First-principles data

amorphous Ta-La-O (cation ratio Ta:La = 84:16) by r2SCAN+rVV10 (remark: a learned potential made the glass) => electronic dielectric constant 4.19, static dielectric constant 20.2
amorphous Zn-Al-In-Si-O (cation ratio Zn:Al:In:Si = 55:26:13:6) by r2SCAN+rVV10 (remark: a learned potential made the glass) => electronic dielectric constant 3.55, static dielectric constant 10.9
amorphous Al61Mg17B14Ti8 oxide by r2SCAN+rVV10 (remark: a learned potential made the glass) => electronic dielectric constant 2.95, static dielectric constant 9.62
amorphous Sb25Ge21Se54 by r2SCAN+rVV10 (remark: a learned potential made the glass) => electronic dielectric constant 11.0, static dielectric constant 24.8
amorphous Si78Al22 oxynitride with 21% N by r2SCAN+rVV10 (remark: a learned potential made the glass) => electronic dielectric constant 2.65, static dielectric constant 5.59
amorphous Al-La-Ti-O (cation ratio Al:La:Ti = 79:16:5) by r2SCAN+rVV10 (remark: a learned potential made the glass) => electronic dielectric constant 3.20, static dielectric constant 12.3
amorphous Si91Y9 oxynitride with 17% N by r2SCAN+rVV10 (remark: a learned potential made the glass) => electronic dielectric constant 2.60, static dielectric constant 5.62
amorphous Al-Ti-Ta-O (cation ratio Al:Ti:Ta = 52:35:13) by r2SCAN+rVV10 (remark: a learned potential made the glass) => electronic dielectric constant 3.90, static dielectric constant 14.1
amorphous Zn-Zr-O (cation ratio Zn:Zr = 70:30) by r2SCAN+rVV10 (remark: a learned potential made the glass) => electronic dielectric constant 4.27, static dielectric constant 19.4
amorphous Y12.3O62.8Al10.8Si14.1 by r2SCAN+rVV10 (remark: a learned potential made the glass) => electronic dielectric constant 2.87, static dielectric constant 9.09
amorphous Al70B25Zr5 oxynitride with 23% N by r2SCAN+rVV10 (remark: a learned potential made the glass) => electronic dielectric constant 3.17, static dielectric constant 8.63
amorphous Si37.6Al4.7O8.7N49.1 by r2SCAN+rVV10 (remark: a learned potential made the glass) => electronic dielectric constant 3.91, static dielectric constant 9.00
amorphous IWO (In:W = 88:12) by r2SCAN+rVV10 (remark: a learned potential made the glass) => electronic dielectric constant 4.43, static dielectric constant 17.5
amorphous (Ge0.46Te0.54)O2 by r2SCAN+rVV10 (remark: a learned potential made the glass) => electronic dielectric constant 3.81, static dielectric constant 13.7
amorphous Nb-Hf-O (cation ratio Nb:Hf = 54:46) by r2SCAN+rVV10 (remark: a learned potential made the glass) => electronic dielectric constant 4.33, static dielectric constant 18.1
amorphous Al25.8Si13.7B3.4O28.5N28.5 by r2SCAN+rVV10 (remark: a learned potential made the glass) => electronic dielectric constant 3.36, static dielectric constant 7.74
amorphous Hf-Al-Mg-O (cation ratio Hf:Al:Mg = 57:24:19) by r2SCAN+rVV10 (remark: a learned potential made the glass) => electronic dielectric constant 3.78, static dielectric constant 15.3
amorphous Zn60In24W16 oxide by r2SCAN+rVV10 (remark: a learned potential made the glass) => electronic dielectric constant 4.30, static dielectric constant 17.5
amorphous Si-La-Al-O (cation ratio Si:La:Al = 56:36:8) by r2SCAN+rVV10 (remark: a learned potential made the glass) => electronic dielectric constant 3.01, static dielectric constant 11.9
amorphous Al-Ti-Hf-O (cation ratio Al:Ti:Hf = 43:36:21) by r2SCAN+rVV10 (remark: a learned potential made the glass) => electronic dielectric constant 4.27, static dielectric constant 17.2
amorphous Al18.8Zr12.1La8.2O52.9N7.9 by r2SCAN+rVV10 (remark: a learned potential made the glass) => electronic dielectric constant 4.06, static dielectric constant 18.6
melt-quenched amorphous HfLaSiON (27.8 at.% Hf, 6.4 at.% La, 3.4 at.% Si, 43.7 at.% O and 18.7 at.% N) by r2SCAN+rVV10 (remark: a learned potential made the glass) => electronic dielectric constant 5.01, static dielectric constant 23.1
amorphous Si-Al-B-O (cation ratio Si:Al:B = 61:27:12) by r2SCAN+rVV10 (remark: a learned potential made the glass) => electronic dielectric constant 2.26, static dielectric constant 4.54
amorphous Al50Hf50 oxynitride with 50% N by r2SCAN+rVV10 (remark: a learned potential made the glass) => electronic dielectric constant 4.78, static dielectric constant 16.0